Sc2Co5GaSi2 [P4/mbm] by r2SCAN meta-GGA → Sc-3d N(EF) per eV per Sc atom 0.37, Co-3d N(EF) per eV per Co atom 0.45, Ga-4s N(EF) per eV per Ga atom 0.029, Ga-4p N(EF) per eV per Ga atom 0.20, Si-3p N(EF) per eV per Si atom 0.16
Pd4AgTe [P21/m] by r2SCAN meta-GGA → Pd-4d N(EF) per eV per Pd atom 0.40, Ag-4d N(EF) per eV per Ag atom 0.069, Te-5s N(EF) per eV per Te atom 0.050, Te-5p N(EF) per eV per Te atom 0.57
MgCa4Sr4 [#139] by r2SCAN meta-GGA → Sr-4d N(EF) per eV per Sr atom 1.21, Ca-3d N(EF) per eV per Ca atom 0.82
RhCo2Nb8Sb4 [#121] by r2SCAN meta-GGA → Nb-4d N(EF) per eV per Nb atom 0.87, Co-3d N(EF) per eV per Co atom 1.04, Rh-4d N(EF) per eV per Rh atom 0.40, Sb-5s N(EF) per eV per Sb atom 0.010, Sb-5p N(EF) per eV per Sb atom 0.13